Simulation summary

| Compound | Symmetry | Functional | Remark | Result |
|---|---|---|---|---|
| orthorhombic Li₃Ca₂Sc₃ | Amm2, no. 38 | DFT-PBEsol | - | volume of the unit cell 404.2 Å³; number of atoms in the cell 16 |
| tetragonal Cs₃Mn₄Co₄As₇ | P4/mmm, no. 123 | DFT-r2SCAN | - | conventional cell volume 408.6 Å³; number of atoms in the cell 18 |
| monoclinic Sn₃Si₂Ge | Cm, no. 8 | GFN1-xTB (tight binding) | - | volume of the conventional unit cell (12 atoms) 329.6 Å³ |
| rhombohedral GeS | R3m, no. 160 | DFT-r2SCAN | doubtful: it relaxed to a cell whose proportions differ from the given one's by over 8% | volume of the conventional unit cell (hexagonal axes) 126.6 Å³; number of atoms in the cell 6 |
| beta-K₃AlF₆ | - | PBE0 | - | unit-cell volume (Z = 10) 1552 Å³; volume per atom 15.52 Å³ |
| Al3BP4 | Amm2 | DFT-PBEsol | - | volume of the conventional unit cell 289.5 Å³; number of atoms in the cell 16; volume per atom 18.10 Å³ |
| SbNbS4 | Cm | r²SCAN+D3(BJ) | - | unit cell volume (12 atoms) 262.6 Å³; volume per atom 21.88 Å³ |
| MnFe2Al4 | R-3m | PET-OMat-S (machine-learned potential) | - | volume of the unit cell (hexagonal axes) 284.6 Å³; number of formula units Z 3; volume per atom 13.55 Å³ |
| rocksalt ZrN | - | DFT-PBEsol | - | conventional cell volume (8 atoms) 95.54 Å³; volume per atom 11.94 Å³ |
| cubic ordered LaIn₀.₅Ga₀.₅ | Fm3̄m, no. 225 | DFT (LDA) | - | unit cell volume 436.6 Å³; number of atoms in the cell 16 |
| monoclinic Fe₂Te₃O₁₂ | P2₁/c, no. 14 | DFT-r2SCAN | not the ground state | unit-cell volume 1030 Å³; number of atoms in the cell 68 |
| alpha′-CoFe | - | MACE-MPA-0 (machine-learned potential) | - | unit-cell volume (2 atoms) 23.32 Å³ |
| MgSc₂S₄ thiospinel | - | DFT-r2SCAN | - | unit cell volume 1212 Å³; number of formula units Z 8 |
| orthorhombic RhCuB | Fdd2, no. 43 | DFT-r2SCAN | - | unit cell volume (Z = 16) 543.4 Å³ |
| PbSi3O8 | P2/m | DFT-PBEsol | - | unit cell volume (12 atoms) 110.8 Å³ |
| tetragonal PaFe₄Ni₈ | I4/mmm, no. 139 | DFT-r2SCAN | - | unit cell volume 315.6 Å³; number of formula units Z 2 |
| rhombohedral ordered ZnSe₀.₅Te₀.₅ | R3m, no. 160 | DFT (LDA) | - | unit cell volume (hexagonal axes) 294.7 Å³; number of atoms in the cell 12; volume per atom 24.56 Å³ |
| NaSi2P3 | Cmc21 | r²SCAN+rVV10 | - | cell volume 495.8 Å³; number of formula units Z 4 |
| triclinic AuCu₂GaS₄ | P1, no. 1 | DFT-r2SCAN | - | volume of the unit cell 305.4 Å³; number of atoms in the cell 16 |
| trigonal BaAg₂S₂ | P3̄m1, no. 164 | DFT-r2SCAN | - | conventional cell volume 120.6 Å³; number of atoms in the cell 5; volume per atom 24.12 Å³ |
| tetragonal ordered Cd₀.₅Zn₀.₅Se | I4̄2d, no. 122 | DFT-r2SCAN | - | unit cell volume (16 atoms) 409.3 Å³ |
| willemite-II Si₃N₄ | I4̄3d, no. 220 | DFT (LDA) | - | unit-cell volume 265.3 Å³; number of formula units Z 4 |
| rhombohedral Fe₂CrO₃F₃ | R3̄, no. 148 | r²SCAN+U | - | unit cell volume (hexagonal axes) 1241 Å³; number of formula units Z 12; volume per atom 11.49 Å³ |
| cubic Sn₃Ge₂₀ | Pm3̄n, no. 223 | r²SCAN+rVV10 | - | unit cell volume (46 atoms) 1259 Å³ |